First-principles data

* Y3Ni2Rh2Si4 in Immm: r²SCAN plasma frequency ωp 3.25 eV, root-mean-square Fermi velocity 4.08 ×10⁵ m/s, ρ0λ product 20.7 ×10⁻¹⁶ Ω m², lowest plasma frequency ωp 2.95 eV, Drude plasma energy (maximum over directions) 3.67 eV, ρλ product along the best axis 15.5 ×10⁻¹⁶ Ω m²
* orthorhombic Sc6Rh2Ga in Immm: r²SCAN plasma frequency ωp 1.54 eV, root-mean-square Fermi velocity 1.36 ×10⁵ m/s, ρ0λ product 32.4 ×10⁻¹⁶ Ω m², lowest plasma frequency ωp 1.30 eV, Drude plasma energy (maximum over directions) 1.76 eV, ρλ product along the best axis 24.2 ×10⁻¹⁶ Ω m²